We ran r2SCAN on HfTa5Nb6 [No. 71] and found that its energy above hull is 35 meV/atom, its cohesive energy is 7.03 eV/atom, its states at Fermi level is 1.39 per eV per atom, its unenhanced Sommerfeld coefficient is 39.4 mJ/(mol K²), its density is 12.38 g/cm³ and its formation energy with spin-orbit coupling is 0.024 eV/atom.

When Hf6CN2 [P-31m] is calculated with r2SCAN, the energy above hull is 19 meV/atom, the cohesive energy is 7.31 eV/atom, the states at Fermi level is 0.81 per eV per atom, the unenhanced Sommerfeld coefficient is 17.28 mJ/(mol K²), the density is 12.98 g/cm³ and the formation energy with spin-orbit coupling is -1.160 eV/atom.

We ran r2SCAN+U on K3Ag2CrF9 [No. 164] and found that its energy above hull is 22 meV/atom, its states at Fermi level is 0.19 per eV per atom, its unenhanced Sommerfeld coefficient is 6.6 mJ/(mol K²) and its density is 3.93 g/cm³.

We ran r2SCAN+rVV10 on La4OsPtBr2 [No. 10] and found that its energy above hull is 0.0 meV/atom, its cohesive energy is 5.57 eV/atom, its states at Fermi level is 0.32 per eV per atom, its unenhanced Sommerfeld coefficient is 5.92 mJ/(mol K²), its density is 7.70 g/cm³ and its formation energy with spin-orbit coupling is -1.230 eV/atom.

When ordered LaSb0.8As0.2 [No. 139] is calculated with r2SCAN+rVV10, the energy above hull is 21 meV/atom, the cohesive energy is 5.10 eV/atom, the states at Fermi level is 0.07 per eV per atom, the unenhanced Sommerfeld coefficient is 0.32 mJ/(mol K²), the density is 6.18 g/cm³ and the formation energy with spin-orbit coupling is -1.567 eV/atom.

When Ba5In2Sn [No. 140] is calculated with r2SCAN, the energy above hull is 29 meV/atom, the cohesive energy is 2.85 eV/atom, the states at Fermi level is 0.48 per eV per atom, the unenhanced Sommerfeld coefficient is 9.12 mJ/(mol K²), the density is 4.81 g/cm³ and the formation energy with spin-orbit coupling is -0.573 eV/atom.

We ran r2SCAN+U on Sr3Mn2RuO9 [No. 164] and found that its energy above hull is 11 meV/atom, its states at Fermi level is 0.09 per eV per atom, its unenhanced Sommerfeld coefficient is 3.3 mJ/(mol K²) and its density is 5.87 g/cm³.

We ran r2SCAN on VIrGa [No. 63] and found that its energy above hull is 35 meV/atom, its cohesive energy is 5.38 eV/atom, its states at Fermi level is 0.50 per eV per atom, its unenhanced Sommerfeld coefficient is 3.54 mJ/(mol K²), its density is 12.54 g/cm³ and its formation energy with spin-orbit coupling is -0.499 eV/atom.

When Ba8Mg2In [No. 71] is calculated with r2SCAN, the energy above hull is 79 meV/atom, the cohesive energy is 2.09 eV/atom, the states at Fermi level is 0.70 per eV per atom, the unenhanced Sommerfeld coefficient is 18.3 mJ/(mol K²) and the density is 3.95 g/cm³.

We ran r2SCAN on Hf2CrCo3 [R-3m] and found that its energy above hull is 121 meV/atom, its cohesive energy is 5.23 eV/atom, its states at Fermi level is 0.84 per eV per atom, its unenhanced Sommerfeld coefficient is 11.82 mJ/(mol K²), its density is 11.44 g/cm³ and its formation energy with spin-orbit coupling is -0.171 eV/atom.

When Zr2MoSi2 [No. 127] is calculated with r2SCAN, the energy above hull is 8 meV/atom, the cohesive energy is 6.11 eV/atom, the states at Fermi level is 0.31 per eV per atom, the unenhanced Sommerfeld coefficient is 3.65 mJ/(mol K²) and the density is 6.49 g/cm³.

We ran r2SCAN on TaW3B4 [No. 25] and found that its energy above hull is 11 meV/atom, its cohesive energy is 7.58 eV/atom, its states at Fermi level is 0.31 per eV per atom, its unenhanced Sommerfeld coefficient is 5.92 mJ/(mol K²), its density is 15.26 g/cm³ and its formation energy with spin-orbit coupling is -0.483 eV/atom.

We ran r2SCAN on La4AgAl [No. 11] and found that its energy above hull is 35 meV/atom, its cohesive energy is 3.92 eV/atom, its states at Fermi level is 1.13 per eV per atom, its unenhanced Sommerfeld coefficient is 15.90 mJ/(mol K²) and its density is 6.23 g/cm³.

We ran r2SCAN on Tm5Pt4 [No. 62] (remark: 4f levels left out) and found that its energy above hull is 0.0 meV/atom, its states at Fermi level is 0.60 per eV per atom, its unenhanced Sommerfeld coefficient is 12.69 mJ/(mol K²), its density is 13.76 g/cm³ and its formation energy with spin-orbit coupling is -1.322 eV/atom.

We ran r2SCAN on Nb4W3Rh [No. 47] and found that its energy above hull is 58 meV/atom, its cohesive energy is 7.01 eV/atom, its states at Fermi level is 0.63 per eV per atom, its unenhanced Sommerfeld coefficient is 11.92 mJ/(mol K²), its density is 12.8 g/cm³ and its formation energy with spin-orbit coupling is -0.120 eV/atom.

We ran r2SCAN on Ca5AuGa2 [I4/mcm] and found that its energy above hull is 32 meV/atom, its cohesive energy is 2.94 eV/atom, its states at Fermi level is 0.68 per eV per atom, its unenhanced Sommerfeld coefficient is 12.80 mJ/(mol K²), its density is 3.91 g/cm³ and its formation energy with spin-orbit coupling is -0.505 eV/atom.

We ran r2SCAN+U on Cs2AcCo2O6 [No. 166] and found that its energy above hull is 136 meV/atom, its states at Fermi level is 0.40 per eV per atom, its unenhanced Sommerfeld coefficient is 10.3 mJ/(mol K²), its density is 5.13 g/cm³ and its formation energy with spin-orbit coupling is -1.785 eV/atom.

When Ca2Pt6GeP [No. 59] is calculated with r2SCAN, the energy above hull is 60 meV/atom, the cohesive energy is 5.39 eV/atom, the states at Fermi level is 0.45 per eV per atom, the unenhanced Sommerfeld coefficient is 10.5 mJ/(mol K²), the density is 11.82 g/cm³ and the formation energy with spin-orbit coupling is -0.801 eV/atom.

When TaPt9In2 [No. 123] is calculated with r2SCAN, the energy above hull is 0.0 meV/atom, the cohesive energy is 5.92 eV/atom, the states at Fermi level is 0.38 per eV per atom, the unenhanced Sommerfeld coefficient is 10.8 mJ/(mol K²), the density is 18.74 g/cm³ and the formation energy with spin-orbit coupling is -0.565 eV/atom.

We ran r2SCAN on SrCaAg [No. 63] and found that its energy above hull is 73 meV/atom, its cohesive energy is 2.39 eV/atom, its states at Fermi level is 0.81 per eV per atom, its unenhanced Sommerfeld coefficient is 5.70 mJ/(mol K²) and its density is 3.82 g/cm³.

When Zr2AlB2 [No. 65] is calculated with r2SCAN, the energy above hull is 80 meV/atom, the cohesive energy is 6.25 eV/atom, the states at Fermi level is 0.25 per eV per atom, the unenhanced Sommerfeld coefficient is 2.95 mJ/(mol K²) and the density is 5.60 g/cm³.

When Sr2PtAl [No. 160] is calculated with r2SCAN+rVV10, the energy above hull is 28 meV/atom, the cohesive energy is 4.11 eV/atom, the states at Fermi level is 0.79 per eV per atom, the unenhanced Sommerfeld coefficient is 7.44 mJ/(mol K²), the density is 4.92 g/cm³ and the formation energy with spin-orbit coupling is -0.659 eV/atom.

We ran r2SCAN on La2Rh2Ir5 [No. 166] and found that its energy above hull is 0.0 meV/atom, its cohesive energy is 6.58 eV/atom, its states at Fermi level is 0.83 per eV per atom, its unenhanced Sommerfeld coefficient is 17.64 mJ/(mol K²), its density is 14.73 g/cm³ and its formation energy with spin-orbit coupling is -0.550 eV/atom.

We ran r2SCAN on Y6MgRu2 [No. 71] and found that its energy above hull is 30 meV/atom, its cohesive energy is 4.58 eV/atom, its states at Fermi level is 0.87 per eV per atom, its unenhanced Sommerfeld coefficient is 18.45 mJ/(mol K²) and its density is 5.28 g/cm³.